Task: estimate the PET-MAD-S 1.6+D3(BJ) (machine-learned potential) result for an isolated sheet of MoS2 (180°-twisted bilayer with S in the hollow position).
Answer: binding energy per unit area between the two layers 0.441 J/m^2

Q: What does DFT (PBEsol) give for Ti2CAs (space group R-3m)?
A: The elastic modulus C13 is 139.2 GPa, the elastic modulus C33 is 211.6 GPa, the elastic modulus C44 is 96.01 GPa, the direction-averaged ωp is 4.404 eV, the in-plane Drude plasma frequency is 4.920 eV and the Drude plasma energy ħω_p along the c axis is 3.125 eV.